RbGaH2AsO4F3 (C2/c), holes by r2SCAN with spin–orbit coupling (remark: The holes are so heavy that they may hop rather than move in bands, which the calculation assumes) => Seebeck coefficient at 900 K (doping 1e+18 per cm³) 858 μV/K, Seebeck coefficient at 900 K (doping 1e+19 per cm³) 660 μV/K, Seebeck coefficient at 900 K (doping 1e+20 per cm³) 461 μV/K, Seebeck coefficient at 900 K (doping 1e+21 per cm³) 262 μV/K
Cu2CrS4 (I-42m), holes by HSE06 with spin–orbit coupling => Seebeck coefficient at 900 K (doping 1e+18 per cm³) 657 μV/K, Seebeck coefficient at 900 K (doping 1e+19 per cm³) 519 μV/K, Seebeck coefficient at 900 K (doping 1e+20 per cm³) 323 μV/K, Seebeck coefficient at 900 K (doping 1e+21 per cm³) 144 μV/K
LaY7O12 (I212121), holes by HSE06 with spin–orbit coupling => Seebeck coefficient at 900 K (doping 1e+18 per cm³) 768 μV/K, Seebeck coefficient at 900 K (doping 1e+19 per cm³) 570 μV/K, Seebeck coefficient at 900 K (doping 1e+20 per cm³) 372 μV/K, Seebeck coefficient at 900 K (doping 1e+21 per cm³) 178 μV/K
BiGa2O2(AsO4) (C2/c), CB electrons by HSE06 with spin–orbit coupling => Seebeck coefficient at 900 K (doping 1e+18 per cm³) -576 μV/K, Seebeck coefficient at 900 K (doping 1e+19 per cm³) -378 μV/K, Seebeck coefficient at 900 K (doping 1e+20 per cm³) -191 μV/K, Seebeck coefficient at 900 K (doping 1e+21 per cm³) -52 μV/K
SiP2O7 (P63/m), holes by r2SCAN with spin–orbit coupling => Seebeck coefficient at 900 K (doping 1e+18 per cm³) 835 μV/K, Seebeck coefficient at 900 K (doping 1e+19 per cm³) 636 μV/K, Seebeck coefficient at 900 K (doping 1e+20 per cm³) 438 μV/K, Seebeck coefficient at 900 K (doping 1e+21 per cm³) 240 μV/K
Hf7ZrO16 (P1), holes by r2SCAN with spin–orbit coupling => Seebeck coefficient at 900 K (doping 1e+18 per cm³) 813 μV/K, Seebeck coefficient at 900 K (doping 1e+19 per cm³) 615 μV/K, Seebeck coefficient at 900 K (doping 1e+20 per cm³) 417 μV/K, Seebeck coefficient at 900 K (doping 1e+21 per cm³) 225 μV/K
RbScS2 (R-3m), CB electrons by HSE06 with spin–orbit coupling => Seebeck coefficient at 900 K (doping 1e+18 per cm³) -702 μV/K, Seebeck coefficient at 900 K (doping 1e+19 per cm³) -504 μV/K, Seebeck coefficient at 900 K (doping 1e+20 per cm³) -309 μV/K, Seebeck coefficient at 900 K (doping 1e+21 per cm³) -134 μV/K
Ba3SnO (Imma), hole carriers by r2SCAN with spin–orbit coupling (remark: The undoped crystal's own electrons and holes change the coefficient by 10 μV/K or more up to 10¹⁹ per cm³ at 300 K, up to 10²⁰ at 600 K and up to 10²⁰ at 900 K, and the second set's often at heavier doping and lower temperature too. Those values hang on the gap, and on giving electrons and holes the same relaxation time. r2SCAN can close a real gap) => Seebeck coefficient at 900 K (doping 1e+18 per cm³) 27 μV/K, Seebeck coefficient at 900 K (doping 1e+19 per cm³) 37 μV/K, Seebeck coefficient at 900 K (doping 1e+20 per cm³) 102 μV/K, Seebeck coefficient at 900 K (doping 1e+21 per cm³) 100 μV/K
3R-MoSe2 (R3m), holes by r2SCAN with spin–orbit coupling (remark: The undoped crystal's own electrons and holes change the coefficient by 10 μV/K or more up to 10¹⁸ per cm³ at 900 K, and the second set's often at heavier doping and lower temperature too. Those values hang on the gap, and on giving electrons and holes the same relaxation time. r2SCAN usually makes a gap too narrow. HSE06 gives these bands a gap of 1.37 eV) => Seebeck coefficient at 900 K (doping 1e+18 per cm³) 430 μV/K, Seebeck coefficient at 900 K (doping 1e+19 per cm³) 440 μV/K, Seebeck coefficient at 900 K (doping 1e+20 per cm³) 254 μV/K, Seebeck coefficient at 900 K (doping 1e+21 per cm³) 118 μV/K
Li4MoO5 (P-1), CB electrons by r2SCAN with spin–orbit coupling => Seebeck coefficient at 900 K (doping 1e+18 per cm³) -824 μV/K, Seebeck coefficient at 900 K (doping 1e+19 per cm³) -625 μV/K, Seebeck coefficient at 900 K (doping 1e+20 per cm³) -427 μV/K, Seebeck coefficient at 900 K (doping 1e+21 per cm³) -228 μV/K
monoclinic ZnMoO4, hole carriers by HSE06 with spin–orbit coupling => Seebeck coefficient at 900 K (doping 1e+18 per cm³) 844 μV/K, Seebeck coefficient at 900 K (doping 1e+19 per cm³) 646 μV/K, Seebeck coefficient at 900 K (doping 1e+20 per cm³) 448 μV/K, Seebeck coefficient at 900 K (doping 1e+21 per cm³) 250 μV/K
AlSiSe3 (P-31m), CB electrons by r2SCAN with spin–orbit coupling => Seebeck coefficient at 900 K (doping 1e+18 per cm³) -518 μV/K, Seebeck coefficient at 900 K (doping 1e+19 per cm³) -333 μV/K, Seebeck coefficient at 900 K (doping 1e+20 per cm³) -213 μV/K, Seebeck coefficient at 900 K (doping 1e+21 per cm³) -134 μV/K
Bi6TeO12 (R-3), electrons by HSE06 with spin–orbit coupling => Seebeck coefficient at 900 K (doping 1e+18 per cm³) -717 μV/K, Seebeck coefficient at 900 K (doping 1e+19 per cm³) -518 μV/K, Seebeck coefficient at 900 K (doping 1e+20 per cm³) -320 μV/K, Seebeck coefficient at 900 K (doping 1e+21 per cm³) -122 μV/K
Bi2GeO5 (C2/c), hole carriers by r2SCAN with spin–orbit coupling (remark: The holes are so heavy that they may hop rather than move in bands, which the calculation assumes) => Seebeck coefficient at 900 K (doping 1e+18 per cm³) 832 μV/K, Seebeck coefficient at 900 K (doping 1e+19 per cm³) 634 μV/K, Seebeck coefficient at 900 K (doping 1e+20 per cm³) 436 μV/K, Seebeck coefficient at 900 K (doping 1e+21 per cm³) 236 μV/K
BeAs2 (P21/c), electrons by HSE06 with spin–orbit coupling => Seebeck coefficient at 900 K (doping 1e+18 per cm³) -670 μV/K, Seebeck coefficient at 900 K (doping 1e+19 per cm³) -473 μV/K, Seebeck coefficient at 900 K (doping 1e+20 per cm³) -276 μV/K, Seebeck coefficient at 900 K (doping 1e+21 per cm³) -90 μV/K
AgAu3S2 (R-3m), hole carriers by HSE06 with spin–orbit coupling => Seebeck coefficient at 900 K (doping 1e+18 per cm³) 749 μV/K, Seebeck coefficient at 900 K (doping 1e+19 per cm³) 551 μV/K, Seebeck coefficient at 900 K (doping 1e+20 per cm³) 360 μV/K, Seebeck coefficient at 900 K (doping 1e+21 per cm³) 197 μV/K
Ca3GaAs3 (Pnma), hole carriers by r2SCAN with spin–orbit coupling (remark: The undoped crystal's own electrons and holes change the coefficient by 10 μV/K or more up to 10¹⁹ per cm³ at 900 K, and the second set's often at heavier doping and lower temperature too. Those values hang on the gap, and on giving electrons and holes the same relaxation time. r2SCAN usually makes a gap too narrow. HSE06 gives these bands a gap of 0.95 eV) => Seebeck coefficient at 900 K (doping 1e+18 per cm³) 11 μV/K, Seebeck coefficient at 900 K (doping 1e+19 per cm³) 363 μV/K, Seebeck coefficient at 900 K (doping 1e+20 per cm³) 208 μV/K, Seebeck coefficient at 900 K (doping 1e+21 per cm³) 79 μV/K
Ba4Zn3F14 (P-62m), hole carriers by r2SCAN with spin–orbit coupling (remark: The holes are so heavy that they may hop rather than move in bands, which the calculation assumes) => Seebeck coefficient at 900 K (doping 1e+18 per cm³) 908 μV/K, Seebeck coefficient at 900 K (doping 1e+19 per cm³) 710 μV/K, Seebeck coefficient at 900 K (doping 1e+20 per cm³) 511 μV/K, Seebeck coefficient at 900 K (doping 1e+21 per cm³) 307 μV/K
chalcopyrite AgAlSe2, hole carriers by r2SCAN with spin–orbit coupling => Seebeck coefficient at 900 K (doping 1e+18 per cm³) 787 μV/K, Seebeck coefficient at 900 K (doping 1e+19 per cm³) 588 μV/K, Seebeck coefficient at 900 K (doping 1e+20 per cm³) 391 μV/K, Seebeck coefficient at 900 K (doping 1e+21 per cm³) 199 μV/K
K2MoO2S2 (C2/c), hole carriers by HSE06 with spin–orbit coupling => Seebeck coefficient at 900 K (doping 1e+18 per cm³) 732 μV/K, Seebeck coefficient at 900 K (doping 1e+19 per cm³) 533 μV/K, Seebeck coefficient at 900 K (doping 1e+20 per cm³) 335 μV/K, Seebeck coefficient at 900 K (doping 1e+21 per cm³) 133 μV/K
Sr2CaAl2As4 (C2/m), CB electrons by r2SCAN with spin–orbit coupling (remark: The undoped crystal's own electrons and holes change the coefficient by 10 μV/K or more up to 10¹⁸ per cm³ at 600 K and up to 10¹⁹ at 900 K, and the second set's often at heavier doping and lower temperature too. Those values hang on the gap, and on giving electrons and holes the same relaxation time. r2SCAN usually makes a gap too narrow. HSE06 gives these bands a gap of 0.78 eV) => Seebeck coefficient at 900 K (doping 1e+18 per cm³) -198 μV/K, Seebeck coefficient at 900 K (doping 1e+19 per cm³) -333 μV/K, Seebeck coefficient at 900 K (doping 1e+20 per cm³) -193 μV/K, Seebeck coefficient at 900 K (doping 1e+21 per cm³) -75 μV/K
Ga2Ge2O7 (C2/m), hole carriers by r2SCAN with spin–orbit coupling => Seebeck coefficient at 900 K (doping 1e+18 per cm³) 862 μV/K, Seebeck coefficient at 900 K (doping 1e+19 per cm³) 664 μV/K, Seebeck coefficient at 900 K (doping 1e+20 per cm³) 466 μV/K, Seebeck coefficient at 900 K (doping 1e+21 per cm³) 269 μV/K
Ca2AlSbO6 (P2_1/c), hole carriers by HSE06 with spin–orbit coupling => Seebeck coefficient at 900 K (doping 1e+18 per cm³) 841 μV/K, Seebeck coefficient at 900 K (doping 1e+19 per cm³) 643 μV/K, Seebeck coefficient at 900 K (doping 1e+20 per cm³) 445 μV/K, Seebeck coefficient at 900 K (doping 1e+21 per cm³) 251 μV/K
CaAl2Si2O8 (P21), electrons by r2SCAN with spin–orbit coupling => Seebeck coefficient at 900 K (doping 1e+18 per cm³) -550 μV/K, Seebeck coefficient at 900 K (doping 1e+19 per cm³) -353 μV/K, Seebeck coefficient at 900 K (doping 1e+20 per cm³) -169 μV/K